DFT results

Task: estimate the r2SCAN + SOC result for YCoSi in Pnma.
Answer: cobalt orbital moment m_orb for S ∥ a 0.046 μB

Task: estimate the r2SCAN+rVV10 result for ordered GeTe0.8S0.2 in Imm2 (remark: has imaginary modes).
Answer: phonon ω_min (imaginary modes negative) -69 1/cm, upper limit of the phonon spectrum 244 1/cm and zone-center wavenumber ν_LO of the highest longitudinal mode 229 1/cm

Task: estimate the r²SCAN result for Ru2Ir3Zn in P4/mmm.
Answer: modulus of the zinc nuclear quadrupole coupling e²Qq/h 10.0 MHz and highest zero-field quadrupole resonance frequency of the Zn nuclei 3.01 MHz

Q: What does r2SCAN with HSE06 band edges give for Ba on Rb's site in RbTiO(PO4) in Pna21 (site 4a at 0.12 0.78 0.25) (remark: further charges may be stable)?
A: The number of unpaired electrons (q = +1) is 0.00 and the number of unpaired electrons (q = 0) is 1.

Q: What does r²SCAN give for CaMgAuIn in C2/m?
A: The Ca 3d PDOS at E_F (states/eV/Ca atom) is 0.41, the Au 5d PDOS at E_F (states/eV/Au atom) is 0.051, the In 5s PDOS at E_F (states/eV/In atom) is 0.051 and the In 5p PDOS at E_F (states/eV/In atom) is 0.52.

Q: What does vdW-DF-cx give for ZrSn2Se6 in R-3 (on the lattice of TiSn2Se6)?
A: The DOS near E_F (about ±0.2 eV) is 0.353 states/eV per atom.

Q: What does r2SCAN with HSE06 band edges give for interstitial Zr in cubic BaZrO3 in Pm-3m (in the growth that favours it most) (remark: further charges may be stable)?
A: The defect formation energy ΔH_D,q (q = -2, E_F = E_V) is 15.93 eV.

Q: What does PET-OMat-S (machine-learned potential) give for ordered Zr0.5Ti0.5As in R-3m?
A: The incompressibility is 116 GPa.

Q: What does r²SCAN give for Ca2Ag12Al5 in R-3m?
A: The zz component of the Ca electric-field-gradient tensor in its principal axis system is 1.24 ×10²¹ V/m², the η_Q(Ca) is 0.00, the modulus of the calcium nuclear quadrupole coupling e²Qq/h is 1.22 MHz and the highest zero-field quadrupole resonance frequency of the Ca nuclei is 0.262 MHz.

Q: What does r²SCAN give for Pd7As2Te in I4/mmm?
A: The Pd 4d electron count per atom (filled states) is 9.2, the DOS-weighted average of E − E_F over occupied Pd 4d states is -3.15 eV, the As 4s electron count per atom (filled states) is 1.6, the DOS-weighted average of E − E_F over occupied As 4s states is -12.42 eV, the As 4p electron count per atom (filled states) is 3.5 and the DOS-weighted average of E − E_F over occupied As 4p states is -5.08 eV.

Task: estimate the PET-OMat-S (machine-learned potential) result for NbCu4 in I4/m.
Answer: V/N 13 Å³/atom

Task: estimate the PBEsol+DMFT at 600 K with a fixed double counting result for VMnP in Pnma.
Answer: spectral weight on magnetic ions normalised to the total at the poorer edge of the DMFT energy gap, assigned 0 if there is no gap or a broad band sets it 0.00 %